BiAlAsO6 in P-31c by r2SCAN → ρλ figure of merit along the worst transport axis 31.2 ×10⁻¹⁶ Ω m²
Ag2MgTeSe4 in Imma by r2SCAN → Mg–Se nearest-neighbor distance 2.75 angstrom, Ag–Se nearest-neighbor distance 2.80 angstrom, Te–Se nearest-neighbor distance 2.83 angstrom
RbKNaCl3 in P21/m by r²SCAN + spin-orbit coupling → magnitude of the valence-band spin splitting 0.00 meV, linear spin-splitting coefficient for holes 0.00 eV Å, magnitude of the conduction-band spin splitting 0.00 meV, k-linear conduction-band spin-splitting coefficient 0.00 eV Å
amorphous (ZrO2)0.61(HfO2)0.39 by r²SCAN+rVV10 (remark: a learned potential made the glass) → mass per unit volume 7.032 g/cm3, Young's modulus of elasticity 141.954 GPa, average number of nearest neighbors per cation 6.535, average bond distance 2.123 angstrom, formation energy -3.684 eV/atom
Th2Zn2In in Cmmm by r2SCAN → Zn quadrupolar coupling constant CQ (absolute value) 6.99 MHz, Zn NQR frequency ν_NQR (highest line) 1.89 MHz, principal component of the electric field gradient at the indium site 9.84 ×10²¹ V/m², EFG asymmetry (In) 0.86, In quadrupolar coupling constant CQ (absolute value) 184 MHz, In NQR frequency ν_NQR (highest line) 28.7 MHz
LuCuSn2 in P4/nmm by PBEsol → mean atomic volume 20.7 Å3/atom
Li2GaBS4 in I-4 by r2SCAN → me* 0.46 m0
Ca2Rh in C2/m by r2SCAN → hyperbolic window width 0.00 eV, interband ε2 averaged over 800–2500 nm 22
La5Rh2In in I4/mcm by r2SCAN → mean atomic volume 29.4 Å3/atom
ordered Sr2CaSn0.5Ge0.5Se4 in C2/m, +3.6% shear deformation between [001] and [010] by PBEsol (remark: doubtful) → hole conductivity effective mass (directional harmonic mean) 0.749 m0
ordered Ba0.5Sr0.5NiO3 in P-6m2 by r²SCAN+U → density-of-states mass of conduction electrons 5.9 m0, conduction-band effective DOS at room temperature 3.6e+20 per cm³, energy separation between the two lowest conduction bands 0.04 eV, mh 4.4 m0, effective hole mass for density of states calculations 6.6 m0, NV (300 K) 4.2e+20 per cm³
Rb2VF6 in Immm by HSE06 → calculated band gap 3.32 eV
elpasolite Rb2NaYF6(1 1 1) surface, terminated by half a plane of Na over RbF3, from the bulk band edges by HSE06 → E_vac − E_CBM -0.77 eV
K2ScPuS4 in P2/m by HSE06 → calculated direct band gap 2.26 eV
Co2Ni8Pd in C2/m by r2SCAN → stiffness coefficient c11 354 GPa, stiffness coefficient c12 177 GPa, stiffness coefficient c13 115 GPa, stiffness coefficient c22 287 GPa, stiffness coefficient c23 186 GPa, stiffness coefficient c33 352 GPa
Ca3Cu2Zn2As4 in P-3m1, Ca_Zn, growth conditions most conducive to defect formation by r²SCAN with HSE06 band edges → defect formation energy ΔHD,q (q = 0, EF = EV) 1.07 eV
Sr2AcPaAs4 in P2/m by r²SCAN+rVV10 → me* 0.54 m0
Sr3Mg2Cu2As4 in P-3m1 by LDA+SOC → lowest optical phonon frequency at Γ (imaginary shown as negative) 57.20 cm^-1
FePt6Au in P4/mmm by r2SCAN → magnitude of the spin contribution to the iron magnetic moment in the presence of SOC 3.53 μB, total spin mag. moment incl. SO coupling 4.99 μB per formula unit
ordered In0.2Ga0.8P0.6As0.4 in R3m, +1% [11-20] uniaxial strain by MGGAC → calculated lowest direct band-gap energy E_dir 1.776 eV
F-terminated diamond(110)–Ti interface by r²SCAN with HSE06 band edges (remark: this method failed its lab check) → n-type Schottky barrier 2.04 eV, p-type Schottky barrier 3.26 eV
Zr5NiZn4 in P4/mmm, +1.6% biaxial strain in (001), no Poisson relaxation by r2SCAN (remark: doubtful: the average over energy may be far from the value at the Fermi level itself, and can even change the other way) → density of states within about 0.2 eV of the Fermi energy 0.744 states/eV per atom
Ca2Pd3GaGe4 in P-4m2 by r2SCAN → ρλ figure of merit along the worst transport axis 22.4 ×10⁻¹⁶ Ω m²
V2Ni9Zn in P4/mmm by r2SCAN → average QTAIM charge of V 1.16 e, average QTAIM charge of Ni -0.29 e, average QTAIM charge of Zn 0.31 e